Task: estimate the r²SCAN+rVV10 result for hexagonal BaLiP (P6₃/mmc) (evaluated at temperature T = 600 K).
Answer: κ_ph 1.7 W/(m K), κ_L (isotopically pure) 1.7 W/(m K), lattice thermal conductivity at a grain size of 100 nm 1.2 W/(m K), lattice thermal diffusivity 1.0 mm²/s, volumetric heat capacity at constant volume 1.59 MJ/(m³ K) and specific-heat-weighted anharmonic phonon linewidth in percent of frequency 5.9